According to DFT (PBEsol), Zr2RuN3 (space group P-3m1) has a unit-cell volume (6 atoms) of 65.22 Å³ and a volume per atom of 10.87 Å³.
According to DFT (PBEsol), Li2NbAsO6 (space group R3) has a conventional cell volume (hexagonal axes, Z = 3) of 308.6 Å³.
At the r2SCAN meta-GGA level, Ag (elemental silver) (space group Fm-3m) shows a volume of the unit cell of 69.22 Å³ and a number of atoms in the cell of 4.
According to r2SCAN meta-GGA, Cu2TiF6 (space group P-31m) has a volume of the unit cell of 105.8 Å³ and a number of formula units Z of 1.